At the r2SCAN level, hexagonal TmCd2 (#191) shows an optical dielectric constant (real part, 633 nm) of -8.1 and an imaginary permittivity ε″ at 633 nm of 12.
At the r2SCAN level, monoclinic V2Ru3Ir (#10) shows an optical dielectric constant (real part, 633 nm) of 4.8 and an imaginary permittivity ε″ at 633 nm of 51.
At the r2SCAN level, rhombohedral ScMgPd4Ga2 (#166) shows an optical dielectric constant (real part, 633 nm) of -0.48 and an imaginary permittivity ε″ at 633 nm of 11.
According to r2SCAN, monoclinic LaAg3Au (#11) has an optical dielectric constant (real part, 633 nm) of -8.7 and an imaginary permittivity ε″ at 633 nm of 14.
According to r2SCAN, tetragonal CaPd4As3 (#123) has an optical dielectric constant (real part, 633 nm) of 0.23 and an imaginary permittivity ε″ at 633 nm of 11.
At the r2SCAN level, CsPdHg3 (Pm-3m) shows an optical dielectric constant (real part, 633 nm) of -1.9 and an imaginary permittivity ε″ at 633 nm of 5.7.
According to r2SCAN, orthorhombic TiNiRhCu (#47) has an optical dielectric constant (real part, 633 nm) of 12 and an imaginary permittivity ε″ at 633 nm of 57.
According to r2SCAN+rVV10, Y4SnPSe2 (P2/m) has an optical dielectric constant (real part, 633 nm) of 5.1 and an imaginary permittivity ε″ at 633 nm of 8.0.
According to r2SCAN, Sc5Ru2 (C2/c) has an optical dielectric constant (real part, 633 nm) of 5.2 and an imaginary permittivity ε″ at 633 nm of 20.
According to r2SCAN, monoclinic Y2AgGa2 (#12) has an optical dielectric constant (real part, 633 nm) of -3.8 and an imaginary permittivity ε″ at 633 nm of 12.
According to r2SCAN, trigonal Ni2PtSn6 (#162) has an optical dielectric constant (real part, 633 nm) of -7.6 and an imaginary permittivity ε″ at 633 nm of 24.
At the r2SCAN level, rhombohedral Sr2CaZn9 (#166) shows an optical dielectric constant (real part, 633 nm) of -17 and an imaginary permittivity ε″ at 633 nm of 11.
At the r2SCAN level, orthorhombic Y2ZnAl3 (#69) shows an optical dielectric constant (real part, 633 nm) of 2.4 and an imaginary permittivity ε″ at 633 nm of 15.
According to r2SCAN, hexagonal HfAu6Zn6 (#191) has an optical dielectric constant (real part, 633 nm) of -4.2 and an imaginary permittivity ε″ at 633 nm of 25.
According to r2SCAN, orthorhombic HfPd2Pt (#63) has an optical dielectric constant (real part, 633 nm) of 16 and an imaginary permittivity ε″ at 633 nm of 24.
At the r2SCAN level, Tm2Ni2In (Cmmm) shows an optical dielectric constant (real part, 633 nm) of -6.3 and an imaginary permittivity ε″ at 633 nm of 16.
According to r2SCAN, orthorhombic hafnium metal (#63) has an optical dielectric constant (real part, 633 nm) of 2.4 and an imaginary permittivity ε″ at 633 nm of 25.
At the r2SCAN level, hexagonal Zr4C2BiP (#187) shows an optical dielectric constant (real part, 633 nm) of -0.72 and an imaginary permittivity ε″ at 633 nm of 17.
According to r2SCAN, orthorhombic La2RuAg (#38) has an optical dielectric constant (real part, 633 nm) of -1.8 and an imaginary permittivity ε″ at 633 nm of 20.
According to r2SCAN, IrGa2Al (Cmcm) has an optical dielectric constant (real part, 633 nm) of 7.3 and an imaginary permittivity ε″ at 633 nm of 15.
At the r2SCAN level, MgPd3In2 (P-3m1) shows an optical dielectric constant (real part, 633 nm) of -7.3 and an imaginary permittivity ε″ at 633 nm of 3.0.
According to r2SCAN, orthorhombic BaPd5Ge3 (#63) has an optical dielectric constant (real part, 633 nm) of -3.0 and an imaginary permittivity ε″ at 633 nm of 16.
According to r2SCAN, hexagonal BaSr2Ga2Al3 (#194) has an optical dielectric constant (real part, 633 nm) of 1.1 and an imaginary permittivity ε″ at 633 nm of 23.
At the r2SCAN level, hexagonal SmAuIn (#189) shows an optical dielectric constant (real part, 633 nm) of 2.9 and an imaginary permittivity ε″ at 633 nm of 22.
At the r2SCAN level, hexagonal Sr4Zn2GaSi5 (#187) shows an optical dielectric constant (real part, 633 nm) of 4.6 and an imaginary permittivity ε″ at 633 nm of 8.7.
According to r2SCAN, tetragonal LaPdAlSi2 (#119) has an optical dielectric constant (real part, 633 nm) of 3.6 and an imaginary permittivity ε″ at 633 nm of 17.
At the r2SCAN level, monoclinic Zr2Ru3Ga2 (#12) shows an optical dielectric constant (real part, 633 nm) of 11 and an imaginary permittivity ε″ at 633 nm of 22.
At the r2SCAN level, orthorhombic YZrZn10 (#47) shows an optical dielectric constant (real part, 633 nm) of 5.7 and an imaginary permittivity ε″ at 633 nm of 21.
According to r2SCAN, hexagonal La3RhGa3Sn2 (#189) has an optical dielectric constant (real part, 633 nm) of 3.0 and an imaginary permittivity ε″ at 633 nm of 24.
At the r2SCAN level, Nb5P4 (I4/m) shows an optical dielectric constant (real part, 633 nm) of 0.29 and an imaginary permittivity ε″ at 633 nm of 18.
According to r2SCAN+rVV10, BiIn4SnS8 (R3m) has an optical dielectric constant (real part, 633 nm) of 9.8 and an imaginary permittivity ε″ at 633 nm of 3.8.
According to r2SCAN, YRhIrB2 (I-4m2) has an optical dielectric constant (real part, 633 nm) of 4.4 and an imaginary permittivity ε″ at 633 nm of 14.